{"compound": "lanthanum oxysulfate", "space_group": "I-42m", "method": "DFT-r2SCAN", "hull distance [meV/atom]": 81, "atomisation energy per atom [eV/atom]": 5.97, "crystallographic density Dx [g/cm3]": 5.04, "experiment": "La2O2(SO4) (C2/c): density = 5.56 g/cm³ (directly measured density, not X-ray)"}
{"compound": "NbSeI3", "space_group": "C2/c", "method": "r²SCAN+rVV10", "hull distance [meV/atom]": 2, "atomisation energy per atom [eV/atom]": 3.40, "crystallographic density Dx [g/cm3]": 5.43, "DFT+SOC formation energy [eV/atom]": -0.625}
{"compound": "Te2I2Br2", "space_group": "P1", "method": "r²SCAN+rVV10", "hull distance [meV/atom]": 63, "atomisation energy per atom [eV/atom]": 1.98, "crystallographic density Dx [g/cm3]": 4.98, "DFT+SOC formation energy [eV/atom]": -0.161}
{"compound": "FrBa2Nb3O10", "space_group": "P4/mmm", "method": "DFT-r2SCAN", "hull distance [meV/atom]": 0.0, "crystallographic density Dx [g/cm3]": 6.18, "DFT+SOC formation energy [eV/atom]": -3.042}
{"compound": "beta-lithium vanadyl arsenate", "method": "r²SCAN+U", "hull distance [meV/atom]": 0.0, "crystallographic density Dx [g/cm3]": 3.89}
{"compound": "PuSb4O12", "space_group": "Im-3", "method": "DFT-r2SCAN", "hull distance [meV/atom]": 3, "atomisation energy per atom [eV/atom]": 4.59, "crystallographic density Dx [g/cm3]": 6.97, "DFT+SOC formation energy [eV/atom]": -1.787}
{"compound": "orthorhombic CsFeO2", "method": "r²SCAN+U", "hull distance [meV/atom]": 0.0, "crystallographic density Dx [g/cm3]": 4.95}
{"compound": "silver(II) sulfate", "space_group": "Pnma", "method": "DFT-r2SCAN", "hull distance [meV/atom]": 0.0, "atomisation energy per atom [eV/atom]": 3.87, "crystallographic density Dx [g/cm3]": 4.18}
{"compound": "guanine (C5H5N5O)", "space_group": "P2_1/c", "method": "r²SCAN+rVV10", "hull distance [meV/atom]": 75, "atomisation energy per atom [eV/atom]": 5.07, "crystallographic density Dx [g/cm3]": 1.85}
{"compound": "Tl2CuCdBr5", "space_group": "Cmc21", "method": "r²SCAN+rVV10", "hull distance [meV/atom]": 20, "atomisation energy per atom [eV/atom]": 2.80, "crystallographic density Dx [g/cm3]": 6.28, "DFT+SOC formation energy [eV/atom]": -0.808}
{"compound": "Cs3PuCl7", "space_group": "Cm", "method": "r²SCAN+rVV10", "hull distance [meV/atom]": 64, "atomisation energy per atom [eV/atom]": 3.67, "crystallographic density Dx [g/cm3]": 3.78, "DFT+SOC formation energy [eV/atom]": -2.300}
{"compound": "Na4UO5", "space_group": "I4/m", "method": "DFT-r2SCAN", "hull distance [meV/atom]": 0.0, "atomisation energy per atom [eV/atom]": 4.93, "crystallographic density Dx [g/cm3]": 5.24, "DFT+SOC formation energy [eV/atom]": -2.552, "experiment": "formation enthalpy = -2456.6 kJ/mol, or -2.5461 eV/atom (298.15 K, weighted average, selected value, solution calorimetry)"}